compound, space group, method, volume of the unit cell (18 atoms) [Å³]
Ba2NdAlO5, P21, r2SCAN+rVV10, 296.6